HSE06, on the structure from r2SCAN+U predicts that MgMnF5 in C2/c has a clamped-ion dielectric permittivity ε(∞) of 2.25.
In the lab, Ta2O5 (phase not stated) shows an electronic permittivity of 4.8 and a refractive index of 2.24 (single crystal, at 514.5 nm). HSE predicts that Ta2O5 in C2/m has a clamped-ion dielectric permittivity ε(∞) of 4.39, a refractive index n of 2.09, a n_max − n_min of 0.273, a reflectance R (hν < Eg) of 0.125 and an electronic dipole polarizability of 12.2 Å³ per formula unit.
r2SCAN+U and HSE06 gives CuFeTeO6 in P42nm a clamped-ion dielectric permittivity ε(∞) of 7.35, an ionic dielectric constant ε_ion of 9.68, a refractive index n of 2.71, a n_max − n_min of 0.259, a reflectance R (hν < Eg) of 0.213 and an electronic dipole polarizability of 15.4 Å³ per formula unit.
PBEsol+U gives NiSnF6 in R-3 a clamped-ion dielectric permittivity ε(∞) of 2.41, an ionic dielectric constant ε_ion of 2.80, a refractive index n of 1.55, a n_max − n_min of 0.014, a reflectance R (hν < Eg) of 0.047 and an electronic dipole polarizability of 8.12 Å³ per formula unit.
HSE predicts that Zn2V3O8 in R-3m has a clamped-ion dielectric permittivity ε(∞) of 5.31, a refractive index n of 2.31, a n_max − n_min of 0.523, a reflectance R (hν < Eg) of 0.156 and an electronic dipole polarizability of 19.9 Å³ per formula unit.
HSE gives ZnIn2Te3Se in P1 a clamped-ion dielectric permittivity ε(∞) of 7.90, a refractive index n of 2.81, a n_max − n_min of 0.093, a reflectance R (hν < Eg) of 0.226 and an electronic dipole polarizability of 37.0 Å³ per formula unit.
r²SCAN gives La3Si6N11 in P4bm a clamped-ion dielectric permittivity ε(∞) of 5.12, a wavenumber of the lowest optical phonon at the Γ point of 76 cm-1 and a maximum phonon frequency ω_max at Γ (with NAC) of 1163 cm-1.
HSE predicts that Sb4B2O9 in P21212 has a clamped-ion dielectric permittivity ε(∞) of 2.82, a wavenumber of the lowest optical phonon at the Γ point of 13 cm-1 and a maximum phonon frequency ω_max at Γ (with NAC) of 1463 cm-1.
HSE predicts that AuP2O6 in C2/c has a clamped-ion dielectric permittivity ε(∞) of 2.83, a refractive index n of 1.68, a n_max − n_min of 0.240, a reflectance R (hν < Eg) of 0.065 and an electronic dipole polarizability of 11.7 Å³ per formula unit.
r²SCAN gives BaInGaF6 in P3m1 a clamped-ion dielectric permittivity ε(∞) of 2.93, an ionic dielectric constant ε_ion of 22.8, a refractive index n of 1.71, a n_max − n_min of 0.051, a reflectance R (hν < Eg) of 0.069 and an electronic dipole polarizability of 12.6 Å³ per formula unit.
r²SCAN gives KCaBe2(BO3)2F in P-31c a clamped-ion dielectric permittivity ε(∞) of 2.57, an ionic dielectric constant ε_ion of 4.26, a refractive index n of 1.60, a n_max − n_min of 0.071, a reflectance R (hν < Eg) of 0.054 and an electronic dipole polarizability of 11.5 Å³ per formula unit.